Simulation summary

r²SCAN predicts that amorphous tungsten-nitrogen (79 at.% W and 21 at.% N) (remark: a learned potential made the glass; some cells are partly ordered) has a vibrational entropy at 300 K of 3.80 k_B per atom and a zero-point energy of 41.4 meV/atom.
r²SCAN gives SrPdAlSi2 [I-4m2] an energy above hull of 9 meV/atom, a cohesive energy of 4.39 eV/atom, a states at Fermi level of 0.24 per eV per atom, an unenhanced Sommerfeld coefficient of 2.80 mJ/(mol K²) and a density of 4.94 g/cm³.
r²SCAN gives Ca4Mg [I4/m] an energy above hull of 25 meV/atom, a cohesive energy of 2.02 eV/atom, a states at Fermi level of 1.02 per eV per atom, an unenhanced Sommerfeld coefficient of 12.05 mJ/(mol K²) and a density of 1.58 g/cm³.
r²SCAN gives Sc8Mo [I4/mmm] an energy above hull of 141 meV/atom, a cohesive energy of 4.06 eV/atom, a states at Fermi level of 1.06 per eV per atom, an unenhanced Sommerfeld coefficient of 22.59 mJ/(mol K²) and a density of 3.62 g/cm³.
r²SCAN predicts that Heusler YPd2Sn has a vibrational entropy (50 K) of 37.6 J/(mol K), a vibrational entropy (100 K) of 85.6 J/(mol K), a vibrational entropy (200 K) of 147.6 J/(mol K), a vibrational entropy (298 K) of 186.0 J/(mol K), a vibrational entropy (600 K) of 254.8 J/(mol K) and a vibrational entropy (1000 K) of 305.6 J/(mol K).
r²SCAN predicts that RbLiTeO3·2H2O [P1] has a vibrational entropy (50 K) of 38 J/(mol K), a vibrational entropy (100 K) of 90 J/(mol K), a vibrational entropy (200 K) of 174 J/(mol K), a vibrational entropy (298 K) of 240 J/(mol K), a vibrational entropy (600 K) of 385 J/(mol K) and a vibrational entropy (1000 K) of 510 J/(mol K).
r²SCAN predicts that La6AuZn [I4/mmm] has an energy above hull of 16 meV/atom, a cohesive energy of 3.87 eV/atom, a states at Fermi level of 0.81 per eV per atom, an unenhanced Sommerfeld coefficient of 15.28 mJ/(mol K²), a density of 6.98 g/cm³ and a formation energy with spin-orbit coupling of -0.317 eV/atom.
PBEsol+DMFT predicts that Ti3VC2N2 [R-3m] has an electronic heat capacity coefficient γ of 11.696 mJ/(mol K²).